Computed values

Q: What does DFT (PBEsol) give for AlMn<sub>5</sub>Si<sub>4</sub> [P4/mmm] (remark: doubtful: it relaxed to a cell whose proportions differ from the given one's by over 8%; another spin order may be lower)?
A: The total magnetic moment is 3.37 μB per formula unit.

Q: What does HSE06 hybrid DFT give for Ta4Nb7O24(PO4)F4 [Cmm2]?
A: The total magnetic moment is 0.00 μB per formula unit.

Task: estimate the r2SCAN+rVV10 result for V<sub>2</sub>Ag<sub>4</sub>O<sub>7</sub> [R-3].
Answer: total magnetic moment 0.00 μB per formula unit

Q: What does rev-vdW-DF2 give for MnPSe3 [C2/m]?
A: The total magnetic moment is 0.00 μB per formula unit.